DFT results

* monoclinic Cu7Co3 (No. 12): PET-OMat-S (machine-learned potential) unit-cell volume 231.7 Å³, number of atoms in the cell 20
* ZnHgSe2 (P-4m2): r²SCAN unit-cell volume 103.9 Å³, number of formula units Z 1, volume per atom 25.97 Å³
* tetragonal In4P2AsSb (No. 115): r²SCAN unit-cell volume 228.9 Å³, number of formula units Z 1
* hexagonal CuS (copper(II) sulphide) (No. 186): PET-OMat-S (machine-learned potential) unit-cell volume 282.0 Å³, number of atoms in the cell 16
* CoBO3 (P63/m): r2SCAN+U unit-cell volume 90.40 Å³, number of atoms in the cell 10
* ZnS2O6F2 (P-3): r2SCAN+rVV10 unit-cell volume 140.7 Å³, number of atoms in the cell 11, volume per atom 12.79 Å³
* orthorhombic RuWO4 (No. 65): PBE unit-cell volume 132.9 Å³, number of atoms in the cell 12
* cubic PdMn3C (No. 221): r²SCAN (remark: not the ground state) unit-cell volume 65.48 Å³, number of atoms in the cell 5
* Zn8S7Se (P3m1): MACE-MPA-0 (machine-learned potential) unit-cell volume 330.6 Å³, number of formula units Z 1, volume per atom 20.66 Å³
* In4S2TeSe3 (P1): r²SCAN unit-cell volume (10 atoms) 303.7 Å³, volume per atom 30.37 Å³
* triclinic Sn3Se7 (No. 2): r2SCAN+rVV10 unit-cell volume (30 atoms) 784.5 Å³, volume per atom 26.15 Å³
* rhombohedral InGa4As2Sb3 (No. 160): PET-MAD-S 1.6 (machine-learned potential) unit-cell volume (hexagonal axes) 828.9 Å³, number of formula units Z 3, volume per atom 27.63 Å³
* cubic Zn12CuLa (No. 226): r²SCAN unit-cell volume (112 atoms) 1719 Å³
* tetragonal IrNb (No. 123): LDA unit-cell volume (2 atoms) 30.41 Å³
* orthorhombic AgLa (No. 62): r²SCAN unit-cell volume 229.4 Å³, number of formula units Z 4
* orthorhombic Bi2Mn3O8 (No. 64): PBE+U unit-cell volume (Z = 4) 678.6 Å³, volume per atom 13.05 Å³